Computed values

Task: estimate the GFN1-xTB (tight binding) result for SnTi3O8 (P2) (uniaxial ε_[100] = +1.5%, ε_⊥ = 0).
Answer: mean electron effective mass 2.57 m_e

Q: What does BEEF-vdW give for Cs3KAuCl3 (P4/mmm)?
A: The volume is 45 Å³/atom.

Q: What does r²SCAN give for Hf3C2N (P-3m1)?
A: The phonon-limited resistivity at 300 K is 10 μΩ cm.

Task: estimate the r2SCAN+U result for MnCuLiCl6 (P42nm).
Answer: net magnetic moment 0.0 μB/atom

Task: estimate the r²SCAN result for Zn4PdIr (C2/m).
Answer: resistivity times mean free path along worst axis 14.2 ×10⁻¹⁶ Ω m²

Task: estimate the r2SCAN+U result for TaTi3Sr4O12 (Im-3m).
Answer: site moments (Ti) 0.21 μB and site moments (Ta) 0.06 μB

Q: What does r2SCAN shifted to the HSE06 gap give for Y2SrF8 (C2/m)?
A: The onset of direct absorption at 1 per μm is 9.56 eV, the calculated onset above band gap is 0.15 eV, the onset of direct absorption at 10 per μm is 10.56 eV, the direct absorption at 589 nm is 0.00 per μm and the efficiency of an ideal solar cell 0.5 μm thick by direct absorption is 0.0 %.

Task: estimate the PBEsol result for MgI2 (I-42d) (remark: without LO-TO splitting).
Answer: highest zone-center phonon frequency 265 cm-1